Calculated properties

| Compound | Symmetry | Case | Functional | Remark | Magnetic moment [μ_B/atom] |
|---|---|---|---|---|---|
| praseodymium yttrium sulfide PrY3S6 | P21/m | - | r²SCAN+rVV10 | 4f moments left out | 0.00 |
| chromium tungsten oxide CrWO4 | P-1 | - | r2SCAN | - | 0.50 |
| plutonium ruthenium fluoride PuRuF6 | P-1 | - | r2SCAN | - | 0.00 |
| Nb-Co-Ir compound NbCo2Ir | Cmcm | - | r2SCAN | - | 0.00 |
| MnSnVSe3 | Cmcm | - | r2SCAN | - | 0.00 |
| Ba-Zn-Al compound Ba4Zn2Al3 | C2/m | - | r2SCAN | - | 0.00 |
| Ni-Pt-Ag compound Ni3PtAg5 | Imm2 | moments aligned ferromagnetically | optB86b-vdW | - | 0.12 |
| CrSeTe | P3m1 | - | vdW-DF-cx | - | 0.80 |
| nickel palladium telluride Ni5PdTe8 | F-43m | - | r2SCAN | - | 0.06 |
| barium scandium iridium oxide Ba3ScIr2O9 | P-3m1 | - | r2SCAN | - | 0.20 |
| Mg-Ti-Rh-In compound MgTiRhIn | P4mm | - | r2SCAN | - | 0.00 |
| W-Fe-Co compound WFeCo6 | P4/mmm | - | r2SCAN | not the ground state | 0.63 |
| Sc2MnFeCGe2 | Cm | - | HSE06 | - | 0.67 |
| Li2Mn2GeO5 | P21 | - | r2SCAN | - | 0.00 |
| rubidium vanadium bromide Rb2VBr5 | I4mm | uniaxial strain ε = -2.4% along [001] | rSCAN | - | 0.25 |
| Sb20S3F54 | P1 | - | r²SCAN+rVV10 | - | 0.00 |
| Mg9PdSi10P20 | I-4 | - | r2SCAN | - | 0.00 |
| Fe-Pt-Mn compound Fe5Pt4Mn | P4/mmm | - | HSE06 | - | 2.19 |
| potassium sodium molybdenum bromide KNaMoBr6 | P-31c | - | r²SCAN+U+rVV10 | - | 0.22 |
| Ti-V-Al compound TiV12Al3 | Pmmm | - | r2SCAN | - | 0.00 |
| rubidium lithium iron fluoride Rb3Li3Fe2F12 | Ia-3d | - | r²SCAN+U | the magnetic order is undecided | 0.00 |
| Fe-Pd compound FePd2 | Immm | - | r2SCAN | - | 1.29 |
| MnTaMoO6 | P42nm | - | r²SCAN+U | - | 0.00 |
| α-V3S | - | - | r2SCAN | - | 0.00 |
| Co-Pd-Zn compound CoPd4Zn | P4/mmm | pressurized to 12 GPa | HSE06 | - | 0.48 |
| iron tantalum oxide Fe2Ta2O7 | C2/m | - | r²SCAN+U | - | 0.00 |
| La-Pd-Cu compound La4PdCu | P4/mcc | - | r2SCAN | - | 0.00 |
| mercury phosphide HgP | C2/m | - | r2SCAN | - | 0.00 |
| lanthanum yttrium telluride La3YTe6 | R3 | - | r²SCAN+rVV10 | - | 0.00 |
| TaPd2Se4 | Fd-3m | - | r²SCAN+rVV10 | - | 0.00 |
| Fe3Pt7 | C2/m | - | r2SCAN | - | 1.23 |
| Co3TeO5 | P3121 | - | r²SCAN+U+rVV10 | the magnetic order is undecided | 0.11 |